DFT results

With HSE06+D3, we obtain for O13Sc2Te5 in P-1 a net magnetic moment of 0.00 μB/formula unit.
With r²SCAN, we obtain for WReFe2Pt4 in P4/mmm a net magnetic moment of 0.00 μB/formula unit.
Calculations on As8KNi8Tb3 in P4/mmm with r²SCAN (remark: 4f moments left out) yield a net moment of 0.00 μB/formula unit.
With r²SCAN+rVV10, we obtain for As4CdGa3Li in P-43m a total spin moment of 0.00 μB per formula unit.
Calculations on O4SiZr in I41/amd with r²SCAN yield a total magnetic moment per formula unit of 0.00 μB.
Calculations on Au8Ga3La3 in C2/m with r²SCAN yield a net moment per formula unit of 0.00 μB.
With r²SCAN, we obtain for LiTlY2 in Fm-3m a magnetic moment per formula unit of 0.4 μB.
With r²SCAN, we obtain for O5Si2Tl2 in Fm-3m a net magnetic moment per formula unit of 0.00 μB.
With r²SCAN, we obtain for O4ThTi in I41/a a magnetic moment of 0.00 μB per formula unit.
Calculations on BrCuIO2Pb2 in Cm with r²SCAN+rVV10 yield a net moment of 0.00 μB per formula unit.
Calculations on Cs2Pd3Si3 in C2 with r²SCAN+rVV10 yield a net magnetic moment of 0.00 μB per formula unit.
With r²SCAN, we obtain for AlB2O6Sc in R-3 a net magnetic moment per formula unit of 0.00 μB.
Calculations on Ga2Ge3RuTi3 in Pnma with r²SCAN yield a total magnetic moment of 0.00 μB per formula unit.
Calculations on Al2AsAu5Sr in P21/m with r²SCAN yield a net magnetic moment per formula unit of 0.00 μB.
With r²SCAN, we obtain for CuTe2Ti in P21/m a net moment of 1.01 μB per formula unit.
Calculations on NaBaAlWO6 in P63mc with r²SCAN yield a net magnetic moment per formula unit of 0.00 μB.